Within r²SCAN0, tetragonal BeF<sub>2</sub> [I4<sub>1</sub>/a] is found to have a theoretical band-gap energy of 11.69 eV.
Within r²SCAN, orthorhombic CaNb<sub>2</sub>O<sub>4</sub> [Pbcm] is found to have a theoretical band-gap energy of 1.52 eV.
Measurements on unstrained Co2Nb (MgCu2 type, Fd-3m) find a band gap of 0 eV (a metal, no gap). Within HISS, hexagonal Co<sub>2</sub>Nb [P6<sub>3</sub>/mmc] ((0001) plane strained biaxially by +0.8%) is found to have a theoretical band-gap energy of 0.00 eV.
monoclinic Mg<sub>5</sub>O<sub>6</sub>Zn [C2/m] was studied in HSE06, where its theoretical band-gap energy equals 5.51 eV.
Within HSE06, monoclinic Hg<sub>2</sub>MgSe<sub>4</sub>Zn [C2] is found to have a theoretical band-gap energy of 1.33 eV.
Within r²SCAN+rVV10, tetragonal CuSe<sub>4</sub>SrTe<sub>2</sub> [I-42m] is found to have a theoretical band-gap energy of 0.00 eV.
Within r²SCAN, monoclinic Li<sub>2</sub>PaS<sub>4</sub>Zr [P2/m] is found to have a theoretical band-gap energy of 0.00 eV.
Within HSE06, orthorhombic Ca<sub>3</sub>Pd<sub>2</sub> [Immm] is found to have a theoretical band-gap energy of 0.00 eV.
Within r²SCAN, La4ScMg5 [P4/mmm] is found to have a theoretical band-gap energy of 0.00 eV.
monoclinic S<sub>3</sub>Sc<sub>2</sub>Se<sub>3</sub>Zr<sub>2</sub> [Pm] was studied in LDA, where its theoretical band-gap energy equals 0.00 eV.
In the lab, O2Sn (P42/mnm) shows a band gap of 3.5 eV (n-type electrode). cassiterite (O<sub>2</sub>Sn) was studied in GW (G0W0 from r²SCAN), where its theoretical band-gap energy equals 3.31 eV.
Within HSE06, trigonal Br<sub>6</sub>Li<sub>2</sub>Os [P-31m] is found to have a theoretical band-gap energy of 1.39 eV.